Calculated properties

MgPt2RhO6 (Cmmm, #65) by DFT (r2SCAN) => bare intraband plasma frequency ħω_p 2.20 eV, minimum Drude plasma frequency over polarization directions 0.68 eV, lowest plasmon energy 1.30 eV, transparency bandwidth above the plasmon resonance 0.06 eV, solar absorptance αs (opaque) 66 %, luminous transmittance T_lum for a 10 nm thin film 52 %
Zr3Pt4As4 (I-42m, #121), on the lattice of Zr3Pt4Sb4 by hybrid DFT (HSE06) => computed energy band gap 0.74 eV
Mg2Zn3S3Se2 (Cm, #8) by MACE-MPA-0 (machine-learned potential) => largest normal-mode wavenumber at the simulation cell's Brillouin-zone center 329.6 cm^-1, mixing energy relative to Zn5S3Se2 and Mg5S3Se2 in the Cm structure 23.94 meV atom⁻¹
CsCl-type ErMg (110)/B3 AlSb (110) interface by r2SCAN+rVV10 => shortest film–substrate distance 2.79 angstrom, interfacial dipole shift -0.51 eV
Ba2CaOsN4 (Pmmn, #59) by DFT (r2SCAN) => ΔEf -0.69 eV/atom
Pd5AuTe (P4/mmm) by DFT (r2SCAN) => density of states at the Fermi level with spin-orbit coupling 0.48 per eV per atom
Cs2ThH2S4 (P-1), (110) surface, 13.1 Å film by MACE-MPA-0 (machine-learned potential) => γ_surf 0.32 J m-2
K2Sr3Br8 (C2/m, #12) by r2SCAN with spin–orbit coupling => spin splitting of the valence band 0.00 meV, VB spin-splitting coefficient α 0.00 eV Å, spin splitting ΔCB 0.00 meV, spin-splitting parameter α of the conduction band 0.00 eV Å
KAuO (I4/mmm, #139) by r2SCAN shifted to the HSE06 gap => absorption threshold for vertical transitions at α = 1 μm⁻¹ 3.44 eV, computed energy difference ΔE (absorption onset minus band gap) 0.68 eV, absorption threshold for vertical transitions at α = 10 μm⁻¹ 3.92 eV, direct absorption coefficient at 589 nm 0.00 per μm, theoretical maximum power conversion efficiency of a 0.5 μm thick solar cell from direct absorption 1.2 %
BaNb2O3(PO4)2 (R-3m, #166) by DFT (r2SCAN) => valence-band separation Ev1 − Ev2 0.00 eV
Sc6PdTe2 (P-62m, #189) by DFT (r2SCAN) => ΔEf -0.83 eV/atom
Ti2TaC3 (P4/nmm) by DFT (r2SCAN) => bulk modulus B 286 GPa
vanadium(IV) selenide (VSe2) (P6_3/mmc, #194), 2D sheet, 4 layers by r2SCAN+D3(BJ) => cleavage energy 0.46 J m-2
Ag4Au3In (C2/m, #12) by DFT (r2SCAN) => interband ε2 at 3 eV 5.7, interband ε2 at 5 eV 3.7
Sc4Ni2In5 (Pbam, #55) by DFT (r2SCAN) => V/N 20.2 Å3/atom
BaCuFeCmO5 (P4mm, #99) by r2SCAN+U => net magnetic moment 0.00 μB per formula unit
SrNbF6 (C2) by DFT (r2SCAN) => size of the Nb NMR quadrupolar coupling CQ 84.7 MHz, highest zero-field quadrupole resonance frequency of the Nb nuclei 14.1 MHz
Gd6BCl12 (R-3, #148) by r2SCAN+rVV10 shifted to the HSE06 gap => computed energy difference ΔE (absorption onset minus band gap) 0.20 eV, absorption threshold for vertical transitions at α = 10 μm⁻¹ 0.62 eV, direct absorption coefficient at 589 nm 18 per μm, theoretical maximum power conversion efficiency of a 0.5 μm thick solar cell from direct absorption 5.0 %
Zr2Zn3Ga (Fmmm, #69) by DFT (r2SCAN) => lowest energy change on exchanging the positions of two dissimilar atoms 0.03 eV
Sc2SnS4 (Cmcm, #63) by DFT (r2SCAN) => B/G 1.89, longitudinal acoustic velocity 5.36 km/s, transverse speed of sound 2.99 km/s, vm 3.33 km/s, Debye temperature θD 356 K, κ_min 0.82 W/mK
bilayer with Bi2Te2S on top of ZrNCl by r2SCAN+rVV10 => interlayer binding energy 12.4 meV/Å², interlayer distance 3.56 angstrom, dipole-induced potential step at the interface 0.0739 eV
Ca6Mg2O (Fm-3m, #225) by PET-OMAD-S (machine-learned potential) => bulk modulus B 27 GPa
TaNbNiRh (P4mm, #99) by DFT (r2SCAN) => interband ε2 at 0.5 eV 80, interband ε2 at 0.75 eV 60, interband ε2 at 1 eV 51, interband ε2 at 1.25 eV 32, interband ε2 at 1.5 eV 37, interband ε2 at 2 eV 26
ZnIn2SnCl6 (P1) by r2SCAN+rVV10 => energy above the ground-state hull 58 meV atom⁻¹, crystal binding energy relative to isolated atoms 2.99 eV/atom, D_calc 3.68 g/cm³, energy of formation including the spin-orbit interaction -1.154 eV/atom
BaY2O3 (C2/m) by DFT (PBEsol) => shear sound speed (polycrystalline) 3.441 km/s, Debye temperature (elastic) 456.3 K
MgPd2In3 (Cmcm, #63) by DFT (r2SCAN) => D_calc 7.76 g/cm³, energy relative to competing phases 18 meV atom⁻¹, crystal binding energy relative to isolated atoms 3.36 eV/atom, Fermi-level density of states 0.22 per eV per atom
Co21Ge2B6 (Fm-3m, #225), neutral Vac_B defect, B-rich by DFT (r2SCAN) => ΔEf 1.71 eV
Bi2SnTe4 (R-3m, #166), temperature: 600, bands: hse06, doping: 20 by r2SCAN's bands fitted to HSE06's (with spin-orbit coupling) => HSE06+SOC band gap of the bands used (negative for band overlap) 0.06 eV
Ga2Al5As2Sb5 (R3m) by r2SCAN+D3(BJ) (remark: doubtful: it includes the strain energy of another functional's geometry) => ΔEf -0.28 eV/atom
four-layer hexagonal barium ruthenium trioxide, dilute-limit Cu incorporation by DFT (r2SCAN) (remark: it replaces Ru; with a chemical potential of -1.73 eV for the replaced atom) => solution enthalpy referenced to the pure solute element -0.69 eV
ordered In0.875Al0.125P (F-43m, #216) by DFT (r2SCAN) => hole Fröhlich coupling constant 0.34, dimensionless Fröhlich coupling strength for conduction electrons 0.15
KDP-type monoammonium arsenate by r2SCAN shifted to the HSE06 gap => absorption threshold for vertical transitions at α = 1 μm⁻¹ 6.53 eV, computed energy difference ΔE (absorption onset minus band gap) 0.35 eV, absorption threshold for vertical transitions at α = 10 μm⁻¹ 7.13 eV, direct absorption coefficient at 589 nm 0.00 per μm, theoretical maximum power conversion efficiency of a 0.5 μm thick solar cell from direct absorption 0.0 %